{"compound": "MgNiPd14", "space_group": "Amm2", "method": "r2SCAN meta-GGA", "spontaneous magnetization [T]": 0.26, "spin polarization at the Fermi level [%]": -69}
{"compound": "tetragonal Mo2VTa", "space_group": "P4/mmm, no. 123", "method": "r2SCAN meta-GGA", "bare intraband plasma frequency ħω_p [eV]": 7.75, "lowest plasmon energy [eV]": 11.39, "solar-weighted absorptance of an optically thick sample [%]": 33, "visible light transmittance of a 10 nm film [%]": 17, "hyperbolic spectral bandwidth Δ(ħω) [eV]": 0.00, "average interband contribution to Im(ε) in the 800–2500 nm range": 32}
{"compound": "monoclinic V4CrLi3O8", "space_group": "C2/m, no. 12", "method": "r2SCAN+U", "E_form [eV/atom]": -2.38}
{"compound": "Sb(0001) deposited on LiGaO2(010)", "method": "r2SCAN+rVV10", "remark": "this method failed a lab check: a work of adhesion's change between two substrates", "work of separation [J m⁻²]": 0.440}
{"compound": "tetragonal La2GeWO8", "space_group": "I-4, no. 82", "system": "n-type conduction", "method": "HSE06 + SOC", "thermoelectric power at 600 K and a carrier density of 1e+18 cm⁻³ [μV/K]": -722, "thermoelectric power at 600 K and a carrier density of 1e+19 cm⁻³ [μV/K]": -524, "thermoelectric power at 600 K and a carrier density of 1e+20 cm⁻³ [μV/K]": -326, "thermoelectric power at 600 K and a carrier density of 1e+21 cm⁻³ [μV/K]": -133}
{"compound": "trigonal Zn2Cu2Sr3Sb4", "space_group": "P-3m1, no. 164", "method": "MACE-MPA-0 (machine-learned potential)", "E_form [eV/atom]": -0.61}
{"compound": "ScMgBi2", "space_group": "R3m", "method": "r2SCAN+rVV10", "average Bader charge of Sc [e]": 1.50, "average Bader charge of Mg [e]": 1.55, "average Bader charge of Bi [e]": -1.52}
{"compound": "monoclinic SnPb2MgS4", "space_group": "P2/m, no. 10", "system": "+2.4% [100] uniaxial strain, lateral dimensions fixed", "method": "DFT (PBEsol)", "lowest Γ-point phonon frequency excluding acoustic modes (imaginary reported as negative) [cm-1]": 38.97}
{"compound": "monoclinic GaAl3Mg2O8", "space_group": "Cm, no. 8", "method": "DFT (PBEsol)", "lowest Γ-point phonon frequency excluding acoustic modes (imaginary reported as negative) [cm-1]": 90.00, "mean electronic dielectric constant ε∞": 3.527, "static refractive index n(0) averaged over directions": 1.878}
{"compound": "Fe3PdN", "space_group": "Pm-3m", "method": "r2SCAN meta-GGA", "reflectance at a wavelength of 450 nm [%]": 50, "reflectance at a wavelength of 550 nm [%]": 47, "reflectance at a wavelength of 633 nm [%]": 46, "reflectance at a wavelength of 650 nm [%]": 48}
{"compound": "tetragonal V5Tl2O13", "space_group": "I4mm, no. 107", "method": "r2SCAN+U", "effective mass of holes in the a–b plane [m_e]": 29}
{"compound": "Ba4SrSn5O15", "space_group": "P4/mmm", "system": "(102) surface, ending in SrO over SnO2, from the bulk band edges", "method": "HSE06 hybrid DFT", "E_vac − E_CBM [eV]": 3.28}